Simulation summary

TiAgCuW (No. 99) was studied in PBEsol, where its lowest q = 0 optical phonon frequency ν_opt (minus sign if imaginary) equals 78.43 cm⁻¹.
Within r2SCAN, TiVC2 (P4/mmm) is found to have a lowest q = 0 optical phonon frequency ν_opt (minus sign if imaginary) of 283.9 cm⁻¹.
InB3N4 (P-43m) was studied in PBEsol, where its lowest q = 0 optical phonon frequency ν_opt (minus sign if imaginary) equals 272.7 cm⁻¹.
Within PET-OMat-S (machine-learned potential), ScAl₂N₃ (No. 119) is found to have a lowest q = 0 optical phonon frequency ν_opt (minus sign if imaginary) of 215.4 cm⁻¹.